DFT results

## CsTlMn₂Cl₆ [C2/c, monoclinic]
r²SCAN+U+rVV10 results
unit cell volume: 1217 Å³
number of formula units Z: 4

## CoBi₃ [P2₁/c, monoclinic]
r²SCAN+rVV10 results
unit-cell volume (Z = 4): 420.2 Å³

## CdSb2Se [P63mc]
r²SCAN+rVV10 results
unit cell volume (8 atoms): 247.9 Å³

## Sc₂AsSe [C2/m, monoclinic]
r2SCAN meta-GGA results
unit cell volume (8 atoms): 164.1 Å³